First-principles data

Formula & Symmetry & Functional & Formation energy [eV per atom] \\
\hline
SiTe2 & P-3m1 & vdW-DF-cx & 0.03 \\